* CaAuPdGe2 in I-4m2: PBEsol+DMFT electronic specific-heat coefficient γ 5.315 mJ/(mol K²)
* CaNiPd₃O₈ in R3̄m: r²SCAN+U vibrational entropy S_vib at T = 50 K 13 J/(mol K), vibrational entropy S_vib at T = 100 K 47 J/(mol K), vibrational entropy S_vib at T = 200 K 133 J/(mol K), vibrational entropy S_vib at T = 298 K 217 J/(mol K), vibrational entropy S_vib at T = 600 K 408 J/(mol K), vibrational entropy S_vib at T = 1000 K 566 J/(mol K)
* Dy₂CoGa₈ in P4/mmm: r2SCAN hull distance 14 meV/atom, DOS at EF 0.32 per eV per atom, unrenormalized Sommerfeld coefficient γ0 8.4 mJ/(mol K²), density ρ 8.09 g/cm3
* RuRh in P6̄m2: r2SCAN hull distance 40 meV/atom, crystal binding energy relative to isolated atoms 5.84 eV per atom, DOS at EF 1.05 per eV per atom, unrenormalized Sommerfeld coefficient γ0 4.92 mJ/(mol K²), density ρ 12.46 g/cm3
* UZr4N5 in I4/m: r2SCAN hull distance 27 meV/atom, crystal binding energy relative to isolated atoms 7.08 eV per atom, DOS at EF 0.39 per eV per atom, unrenormalized Sommerfeld coefficient γ0 9.2 mJ/(mol K²), density ρ 8.93 g/cm3
* YZr₂Ga₉ in P4/mmm: r2SCAN hull distance 41 meV/atom, crystal binding energy relative to isolated atoms 3.92 eV per atom, DOS at EF 0.31 per eV per atom, unrenormalized Sommerfeld coefficient γ0 8.8 mJ/(mol K²), density ρ 7.03 g/cm3
* Ca₄MgAu in F4̄3m: r2SCAN hull distance 0.0 meV/atom, crystal binding energy relative to isolated atoms 2.61 eV per atom, DOS at EF 0.92 per eV per atom, unrenormalized Sommerfeld coefficient γ0 12.96 mJ/(mol K²), density ρ 3.24 g/cm3, formation energy with SOC -0.377 eV per atom
* Y₂HfAl₉ in P4/mmm: r2SCAN hull distance 28 meV/atom, crystal binding energy relative to isolated atoms 4.34 eV per atom, DOS at EF 0.24 per eV per atom, unrenormalized Sommerfeld coefficient γ0 6.8 mJ/(mol K²), density ρ 4.54 g/cm3, formation energy with SOC -0.429 eV per atom
* γ′-Ni3Al in Pm-3m: PBEsol+DMFT electronic specific-heat coefficient γ 20.920 mJ/(mol K²); vs lab value: Sommerfeld coefficient = 26 mJ/(mol K²) (Cu3Au type)
* Fe₅B₂ in Cmmm: r2SCAN vibrational entropy S_vib at T = 50 K 3.5 J/(mol K), vibrational entropy S_vib at T = 100 K 23.8 J/(mol K), vibrational entropy S_vib at T = 200 K 81.9 J/(mol K), vibrational entropy S_vib at T = 298 K 131.6 J/(mol K), vibrational entropy S_vib at T = 600 K 238.0 J/(mol K), vibrational entropy S_vib at T = 1000 K 323.4 J/(mol K)
* Y₅Ir₄Pd in P4/mmm: r2SCAN hull distance 6 meV/atom, crystal binding energy relative to isolated atoms 6.20 eV per atom, DOS at EF 0.35 per eV per atom, unrenormalized Sommerfeld coefficient γ0 8.2 mJ/(mol K²), density ρ 10.84 g/cm3, formation energy with SOC -0.860 eV per atom
* La₂MgZn₃ in P3̄m1: r2SCAN hull distance 36 meV/atom, crystal binding energy relative to isolated atoms 2.64 eV per atom, DOS at EF 0.64 per eV per atom, unrenormalized Sommerfeld coefficient γ0 9.12 mJ/(mol K²), density ρ 5.80 g/cm3
* BaSr3Ni in Pmn21: r²SCAN+rVV10 hull distance 56 meV/atom, crystal binding energy relative to isolated atoms 2.55 eV per atom, DOS at EF 0.62 per eV per atom, unrenormalized Sommerfeld coefficient γ0 7.35 mJ/(mol K²), density ρ 3.38 g/cm3
* Pd₉Au₂Sb in P4/mmm: r2SCAN hull distance 18 meV/atom, crystal binding energy relative to isolated atoms 4.04 eV per atom, DOS at EF 0.75 per eV per atom, unrenormalized Sommerfeld coefficient γ0 21.1 mJ/(mol K²), density ρ 12.96 g/cm3, formation energy with SOC -0.186 eV per atom
* Sc₅Ti₃N₈ in R3̄m: r2SCAN isochoric heat capacity CV at T = 50 K 13 J/(mol K), isochoric heat capacity CV at T = 100 K 78 J/(mol K), isochoric heat capacity CV at T = 200 K 218 J/(mol K), isochoric heat capacity CV at T = 298 K 294 J/(mol K), isochoric heat capacity CV at T = 600 K 368 J/(mol K), isochoric heat capacity CV at T = 1000 K 387 J/(mol K)
* Mn2NbAl in Fm-3m: r2SCAN hull distance 0.0 meV/atom, crystal binding energy relative to isolated atoms 4.35 eV per atom, DOS at EF 0.73 per eV per atom, unrenormalized Sommerfeld coefficient γ0 6.88 mJ/(mol K²), density ρ 6.34 g/cm3
* ilmenite-type magnesium metagermanate (MgGeO3): r2SCAN isochoric heat capacity CV at T = 50 K 4.5 J/(mol K), isochoric heat capacity CV at T = 100 K 23.0 J/(mol K), isochoric heat capacity CV at T = 200 K 63.0 J/(mol K), isochoric heat capacity CV at T = 298 K 87.5 J/(mol K), isochoric heat capacity CV at T = 600 K 113.0 J/(mol K), isochoric heat capacity CV at T = 1000 K 120.5 J/(mol K)
* Ti₂WC₃ in C2/m: r2SCAN hull distance 41 meV/atom, crystal binding energy relative to isolated atoms 7.40 eV per atom, DOS at EF 0.30 per eV per atom, unrenormalized Sommerfeld coefficient γ0 4.26 mJ/(mol K²), density ρ 8.62 g/cm3, formation energy with SOC -0.692 eV per atom
* GeSi₅ in Cmc2₁: PET-OMAD-S (machine-learned potential) lowest Γ-point phonon frequency excluding acoustic modes (imaginary reported as negative) 47.47 cm-1, average linear thermal expansion coefficient at 300 K 2.097 ppm/K, macroscopic Grüneisen parameter at 300 K 0.298, heat capacity Cp at 300 K 124.20 J/(mol K), entropy at 298.15 K 139.02 J/(mol K)
* BaSrAuAs in F4̄3m: r²SCAN+rVV10 vibrational entropy S_vib at T = 50 K 43.6 J/(mol K), vibrational entropy S_vib at T = 100 K 96.4 J/(mol K), vibrational entropy S_vib at T = 200 K 160.8 J/(mol K), vibrational entropy S_vib at T = 298 K 199.6 J/(mol K), vibrational entropy S_vib at T = 600 K 268.8 J/(mol K), vibrational entropy S_vib at T = 1000 K 319.6 J/(mol K)
* ZrTaTi₂Ge₂ in P4mm: PBEsol+DMFT electronic specific-heat coefficient γ 13.878 mJ/(mol K²)
* NiRu₃Co₂ in Amm2, (100) biaxial strain, ε = +1.5%: PBEsol+DMFT electronic specific-heat coefficient γ 37.134 mJ/(mol K²)
* MnTi₂Se₆ in C2/m: r²SCAN+rVV10 hull distance 16 meV/atom, crystal binding energy relative to isolated atoms 4.36 eV per atom, DOS at EF 0.20 per eV per atom, unrenormalized Sommerfeld coefficient γ0 4.23 mJ/(mol K²), density ρ 5.27 g/cm3
* La2RhPt3P4 in P-4m2: r2SCAN hull distance 101 meV/atom, crystal binding energy relative to isolated atoms 5.54 eV per atom, DOS at EF 0.34 per eV per atom, unrenormalized Sommerfeld coefficient γ0 8.1 mJ/(mol K²), density ρ 10.18 g/cm3, formation energy with SOC -1.142 eV per atom
* SrCo2Ga2 in Fddd: r2SCAN hull distance 215 meV/atom, crystal binding energy relative to isolated atoms 3.53 eV per atom, DOS at EF 0.24 per eV per atom, unrenormalized Sommerfeld coefficient γ0 2.90 mJ/(mol K²), density ρ 6.12 g/cm3
* NdCoAsO in P4/nmm: r2SCAN hull distance 0.0 meV/atom, DOS at EF 0.23 per eV per atom, unrenormalized Sommerfeld coefficient γ0 2.16 mJ/(mol K²), density ρ 7.38 g/cm3, M_tot (excl. 4f) 0.58 μB per formula unit
* WTeSe in P6̄m2: r²SCAN+rVV10 vibrational entropy S_vib at T = 50 K 10.8 J/(mol K), vibrational entropy S_vib at T = 100 K 34.2 J/(mol K), vibrational entropy S_vib at T = 200 K 74.4 J/(mol K), vibrational entropy S_vib at T = 298 K 101.7 J/(mol K), vibrational entropy S_vib at T = 600 K 152.4 J/(mol K), vibrational entropy S_vib at T = 1000 K 190.2 J/(mol K)
* MnSc₂CrO₆ in P2₁/c: r²SCAN+U isochoric heat capacity CV at T = 50 K 14 J/(mol K), isochoric heat capacity CV at T = 100 K 58 J/(mol K), isochoric heat capacity CV at T = 200 K 141 J/(mol K), isochoric heat capacity CV at T = 298 K 186 J/(mol K), isochoric heat capacity CV at T = 600 K 230 J/(mol K), isochoric heat capacity CV at T = 1000 K 242 J/(mol K)
* CsGdP₄O₁₂ in P2₁/c: r2SCAN vibrational entropy S_vib at T = 50 K 32 J/(mol K), vibrational entropy S_vib at T = 100 K 95 J/(mol K), vibrational entropy S_vib at T = 200 K 218 J/(mol K), vibrational entropy S_vib at T = 298 K 320 J/(mol K), vibrational entropy S_vib at T = 600 K 558 J/(mol K), vibrational entropy S_vib at T = 1000 K 765 J/(mol K)
* Ni₉Sn₂S₂ in I4̄m2: r2SCAN hull distance 8 meV/atom, crystal binding energy relative to isolated atoms 4.42 eV per atom, DOS at EF 0.53 per eV per atom, unrenormalized Sommerfeld coefficient γ0 16.4 mJ/(mol K²), density ρ 8.21 g/cm3, formation energy with SOC -0.240 eV per atom; vs lab value: Ni9Sn2S2 (tetragonal, I4/mmm): density = 7.992 g/cm³ (173 K, X-ray density)
* RuP3 in P-1: r2SCAN isochoric heat capacity CV at T = 50 K 5.6 J/(mol K), isochoric heat capacity CV at T = 100 K 28.0 J/(mol K), isochoric heat capacity CV at T = 200 K 64.4 J/(mol K), isochoric heat capacity CV at T = 298 K 80.4 J/(mol K), isochoric heat capacity CV at T = 600 K 94.4 J/(mol K), isochoric heat capacity CV at T = 1000 K 97.6 J/(mol K)
* Hf2TiSnTe6S2 in P2/m: PBEsol+DMFT electronic specific-heat coefficient γ 8.11 mJ/(mol K²)